Calculated properties

We ran r2SCAN meta-GGA on indium antimonide (InSb) (space group Pmna, No. 53) and found that its formation energy is 0.09 eV/atom. In the lab, InSb (zincblende, F-43m) shows a formation enthalpy of -30.5 kJ/mol (300 K). We ran DFT (PBEsol) on LiCa4B3N6 (space group Im-3m, No. 229) (lattice fixed to that of LiSr4B3N6) (remark: doubtful: two programs disagree under PBEsol) and found that its static dielectric constant ε_0 is 90.0. When Bi2TiO5(101) (space group Pnma, No. 62) (terminated by O over Ti and 2 O) is calculated with r2SCAN meta-GGA, the γ_surf is 0.68 J/m^2. We ran r2SCAN meta-GGA on Ba2InOsO6 (space group Fm-3m) (at 300 K) and found that its frequency at 50% cumulative lattice thermal conductivity for 100 nm grains is 96 cm-1 and its frequency at 90% cumulative lattice thermal conductivity for 100 nm grains is 212 cm-1.